Computed values

Within HSE06 with spin–orbit coupling, holes in 2H-WS2 (space group P63/mmc) is found to have a maximum power factor divided by relaxation time at 300 K with a Seebeck coefficient magnitude of at least 100 μV/K of 3.1 ×10¹⁰ W/(m K² s) and a maximum power factor divided by relaxation time at 600 K with a Seebeck coefficient magnitude of at least 100 μV/K of 11 ×10¹⁰ W/(m K² s). Within r2SCAN meta-GGA, the copper oxide Cu$_4$O$_3$ (space group No. 141) is found to have an electron density-of-states effective mass of 3.0 m0, a N$_C$ (300 K) of 1.3e+20 per cm³, an energy separation to the next conduction band of the same spin of 0.18 eV, a m$_h$ of 1.8 m0, a m$_{dh}$* of 2.8 m0 and an effective DOS N$_v$ (T = 300 K) of 1.1e+20 per cm³. the Sc-Pt-Au compound Sc$_4$Pt$_3$Au (space group No. 166) was studied in r2SCAN meta-GGA (remark: metallic, and in good metals electrons carry most of the heat), where its Pugh ratio (K/G) equals 3.15, its longitudinal elastic wave velocity (v$_l$) equals 4.27 km/s, its shear sound velocity equals 2.02 km/s, its average sound velocity equals 2.27 km/s, its Debye temperature θ$_D$ equals 257 K and its minimum lattice thermal conductivity κ$_{min}$ equals 0.67 W/m-K. Within r2SCAN with HSE06 band edges, P vacancy in GaAl2P3 (space group Cc) (site 4a at 0.37 0.42 0.13, in the growth that favours it most) (remark: further charges may be stable) is found to have an E$_{form}$ at the VBM (q = -3) of 9.62 eV. Within r2SCAN meta-GGA, the Fe-Rh-Al compound FeRhAl$_2$ (space group No. 123) is found to have a plasma frequency of 3.20 eV, a root-mean-square Fermi velocity of 3.53 ×10⁵ m/s, a figure of merit ρ$_{0λ}$ of 18.8 ×10⁻¹⁶ Ω m², a min. plasma freq. of 3.15 eV, an ω$_p$,max of 3.23 eV and an electrical resistivity times electron mean free path (ρ·λ) for transport along the best axis of 17.4 ×10⁻¹⁶ Ω m². Ba3Cr2S6 (space group R-3c) was studied in r2SCAN meta-GGA, where its cell volume per atom equals 23.8 Å^3/atom. the zirconium vanadium oxide ZrV$_3$O$_9$ (space group No. 9) was studied in r2SCAN+U and HSE06 (remark: signs depend on the cell's orientation), where its piezo coefficient d11 equals -3.1 pC/N, its piezo coefficient d12 equals -1.6 pC/N, its piezo coefficient d13 equals 0.3 pC/N, its piezo coefficient d15 equals -3.1 pC/N, its piezo coefficient d24 equals -0.1 pC/N and its piezo coefficient d26 equals 2.3 pC/N. H in an interstitial position in barium gallium oxide BaGa$_4$O$_7$ (space group No. 31) was studied in HSE06 hybrid DFT, where its transition level (+/-) above E$_v$ equals 4.26 eV and its transition level (+/-) below E$_c$ equals 0.32 eV. the vanadium niobium carbide VNbC$_2$ (space group No. 166) was studied in PET-OMat-S (machine-learned potential), where its cell volume per atom equals 10.3 Å^3/atom. Within r2SCAN meta-GGA, the lead bismuth plutonium oxide PbBiPuO$_6$ (space group No. 163) is found to have a formation energy per atom of -1.79 eV per atom. Within DFT (PBEsol), CuAuSn8 (space group C222) is found to have a cell volume per atom of 24.1 Å^3/atom. the Ta-Nb-Fe-Pt compound TaNbFe$_4$Pt$_2$ (space group No. 123) (superlattice period 1 + 1) was studied in DFT (PBEsol), where its crystallographic density D$_x$ equals 13.90 g cm⁻³, its mean distance to the closest neighbouring atom equals 2.638 Å, its a equals 3.809 Å, its lattice parameter c equals 7.306 Å, its mean bond length at the Ta site for 12-fold coordination equals 2.658 Å and its mean bond length at the Nb site for 12-fold coordination equals 2.656 Å.